With r2SCAN, we obtain for perovskite MgGeO$_3$ a formation energy per atom of -2.30 eV/atom. When MgGeO3 (phase not stated) is measured, the formation enthalpy is -1208.3 kJ/mol (298 K).

Calculations on tetragonal Au$_4$SiSe$_4$ in I$\bar{4}$2m, tetragonal with r2SCAN+rVV10 yield a formation energy per atom of -0.14 eV/atom.

Calculations on trigonal rubidium magnesium cadmium fluoride (Rb$_3$MgCd$_2$F$_9$) in P$\bar{3}$m1, trigonal with r2SCAN yield a formation energy per atom of -3.00 eV/atom.

With r2SCAN+U, we obtain for monoclinic bismuth manganese oxide (Bi$_3$Mn$_2$O$_7$) in Cm, monoclinic a formation energy per atom of -1.57 eV/atom.

With r2SCAN, we obtain for Cu3Sb in Fm-3m a formation energy per atom of 0.21 eV/atom. Experiment gives Cu3Sb (phase not stated) a formation enthalpy of -2.5 kcal/mol (298 K).

With TPSS, we obtain for orthorhombic Ti$_2$MoWGe$_4$Si$_4$ in C222, orthorhombic (remark: doubtful: it includes the strain energy of another functional's geometry) a formation energy per atom of -0.37 eV/atom.

Calculations on In3GaAlSb5 in R3m with PET-OMAD-S (machine-learned potential) yield a formation energy per atom of -0.08 eV/atom.

Calculations on tetragonal intermetallic Co$_2$Ni$_9$Pd in P4/mmm, tetragonal with r2SCAN yield a formation energy per atom of 0.02 eV/atom.

With r2SCAN+rVV10, we obtain for HoSbO4 in P-1 a formation energy per atom of -2.73 eV/atom.

Calculations on orthorhombic cadmium zinc selenide (CdZnSe$_2$) in Pmc2$_1$, orthorhombic with HSE06 yield a formation energy per atom of -0.81 eV/atom.

Calculations on orthorhombic chromium manganese phosphide (CrMnP$_2$) in Pmn2$_1$, orthorhombic with SevenNet-0 (machine-learned potential) yield a formation energy per atom of -0.65 eV/atom.

With MACE-MPA-0 (machine-learned potential), we obtain for orthorhombic intermetallic ScWCr in Imma, orthorhombic a formation energy per atom of 0.08 eV/atom.

Calculations on rhombohedral Sr$_4$OSe$_3$ in R$\bar{3}$m, rhombohedral with SevenNet-l3i5 (machine-learned potential) yield a formation energy per atom of -2.12 eV/atom.

Calculations on tetragonal intermetallic MgSc$_2$Zr in P4/mmm, tetragonal with SOGGA yield a formation energy per atom of -0.04 eV/atom.

With r2SCAN, we obtain for tetragonal intermetallic La$_2$Pt$_4$Zn$_3$Al in P$\bar{4}$m2, tetragonal a formation energy per atom of -0.95 eV/atom.

With PET-MAD-S 1.6 (machine-learned potential), we obtain for MgCuSb in P63/mmc a formation energy per atom of -0.15 eV/atom.